Computed values

- Ba2CaCuMn2F14 [C2/c, no. 15]: r²SCAN+U spin splitting between the valence band edges 1.23 eV, opposite-spin conduction band edge above the CBM 1.99 eV
- CrVS4 [P-6m2]: r²SCAN+rVV10 spin splitting between the valence band edges 0.42 eV, opposite-spin conduction band edge above the CBM 0.13 eV
- Ti3SBr7 [P3m1]: r²SCAN+U+rVV10 spin splitting between the valence band edges 1.12 eV, opposite-spin conduction band edge above the CBM 0.72 eV
- AmICl [Pnma]: r²SCAN+rVV10 spin splitting between the valence band edges 2.64 eV, opposite-spin conduction band edge above the CBM 0.42 eV
- C22H24Eu2O16 [P-1, no. 2]: r²SCAN+rVV10 spin splitting between the valence band edges 0.04 eV, opposite-spin conduction band edge above the CBM 3.28 eV
- MgCr2HfS6 [R3, no. 146]: r2SCAN meta-GGA spin splitting between the valence band edges 0.09 eV, opposite-spin conduction band edge above the CBM 0.70 eV
- Rb3Y3PuS8 [R-3m]: r²SCAN+rVV10 spin splitting between the valence band edges 0.47 eV, opposite-spin conduction band edge above the CBM 1.15 eV
- Rb6IF12 [R-3, no. 148]: r2SCAN meta-GGA spin splitting between the valence band edges 0.42 eV, opposite-spin conduction band edge above the CBM 4.02 eV
- Cs2CuI2Br4 [I4/mmm]: r²SCAN+rVV10 spin splitting between the valence band edges 0.36 eV, opposite-spin conduction band edge above the CBM 0.02 eV
- LiNpO2(PO4) [P-1]: r²SCAN+U spin splitting between the valence band edges 0.10 eV, opposite-spin conduction band edge above the CBM 0.45 eV
- V4OF11 [P1]: r²SCAN+U spin splitting between the valence band edges 3.01 eV, opposite-spin conduction band edge above the CBM 1.12 eV
- RbAmGeS4 [P2_1, no. 4]: r²SCAN+rVV10 spin splitting between the valence band edges 0.60 eV, opposite-spin conduction band edge above the CBM 2.10 eV
- CoMnFeO4 [P4_122, no. 91]: r²SCAN+U spin splitting between the valence band edges 1.44 eV, opposite-spin conduction band edge above the CBM 0.27 eV
- K2CoBr5 [I4mm]: r²SCAN+U+rVV10 spin splitting between the valence band edges 0.15 eV, opposite-spin conduction band edge above the CBM 2.02 eV
- Ca3ThPu2N6 [C2/m, no. 12]: r2SCAN meta-GGA spin splitting between the valence band edges 1.00 eV, opposite-spin conduction band edge above the CBM 0.44 eV
- V6O7F5 [P1]: r²SCAN+U spin splitting between the valence band edges 2.13 eV, opposite-spin conduction band edge above the CBM 1.33 eV
- C12H12CuN2O8 [P-1]: r²SCAN+rVV10 spin splitting between the valence band edges 0.34 eV, opposite-spin conduction band edge above the CBM 0.67 eV
- CePmCl5 [P2_1/m, no. 11]: r²SCAN+U spin splitting between the valence band edges 3.71 eV, opposite-spin conduction band edge above the CBM 0.17 eV
- Ca6NpO8 [Fm-3m, no. 225]: r²SCAN+U spin splitting between the valence band edges 1.94 eV, opposite-spin conduction band edge above the CBM 0.12 eV
- CeAgMnF6 [P-31c, no. 163]: r²SCAN+U spin splitting between the valence band edges 1.67 eV, opposite-spin conduction band edge above the CBM 0.26 eV
- Tl2EuP4O12 [I-4, no. 82]: r2SCAN meta-GGA spin splitting between the valence band edges 4.69 eV, opposite-spin conduction band edge above the CBM 0.05 eV
- NiP4O11 [P21/c]: r²SCAN+U spin splitting between the valence band edges 0.27 eV, opposite-spin conduction band edge above the CBM 0.54 eV
- CoTiV4O12 [C2, no. 5]: r²SCAN+U spin splitting between the valence band edges 1.13 eV, opposite-spin conduction band edge above the CBM 0.36 eV
- Li2CeMnCl8 [P2/m, no. 10]: r²SCAN+U+rVV10 spin splitting between the valence band edges 0.79 eV, opposite-spin conduction band edge above the CBM 0.05 eV